First-principles data

With r²SCAN+rVV10, we obtain for Na2LiI5 [C2/m] a conventional cell volume (Z = 2) of 560.0 Å³. Calculations on TiWCN [P4/mmm, no. 123] with DFT (PBE) yield a conventional cell volume of 40.35 Å³ and a number of formula units Z of 1. Calculations on SrHfO3 [Pnma] with rVV10 yield a conventional cell volume of 281.2 Å³ and a number of atoms in the cell of 20. With DFT (r2SCAN), we obtain for Sr3BCNCl2 [Pnma] a conventional cell volume (Z = 4) of 695.0 Å³ and a volume per atom of 21.72 Å³. With r²SCAN-L, we obtain for CsSiN [P4/nmm, no. 129] a conventional cell volume of 195.1 Å³, a number of formula units Z of 2 and a volume per atom of 32.51 Å³. Calculations on RbIBr₂ [R3̄m, no. 166] with hybrid DFT (HSE06) yield a conventional cell volume (hexagonal axes) of 479.1 Å³ and a number of formula units Z of 3. With DFT (PBE), we obtain for C [Fd3̄m, no. 227] a conventional cell volume (8 atoms) of 45.52 Å³ and a volume per atom of 5.690 Å³. With DFT-LDA, we obtain for Cu2YGaS4 [I-4] a conventional cell volume (16 atoms) of 316.8 Å³. Calculations on SnCd₃STe₃ [P3m1, no. 156] with mBEEF yield a conventional cell volume (8 atoms) of 273.9 Å³. Calculations on Na₂ScH₅ [P4/mmm, no. 123] with AM05 yield a conventional cell volume of 129.5 Å³ and a number of atoms in the cell of 8. Calculations on LiMgGa [P3m1, no. 156] with DFT (r2SCAN) yield a conventional cell volume (3 atoms) of 52.56 Å³. Calculations on BAl5As6 [Pmm2] with DFT (PBEsol) yield a conventional cell volume of 254.8 Å³, a number of atoms in the cell of 12 and a volume per atom of 21.24 Å³. Calculations on KLaO₂ [R3̄m, no. 166] with DFT (PBE) yield a conventional cell volume (hexagonal axes, Z = 3) of 228.3 Å³. Calculations on Au2Ga2Sn [P63/mmc] with DFT (PBEsol) yield a conventional cell volume (10 atoms) of 201.4 Å³. With DFT (PBEsol), we obtain for Mg₂SnGeO₆ [R3, no. 146] a conventional cell volume (hexagonal axes) of 311.2 Å³ and a number of formula units Z of 3. Calculations on Be16PbSi15As16P16 [P1] with r²SCANh yield a conventional cell volume (Z = 1) of 1147 Å³.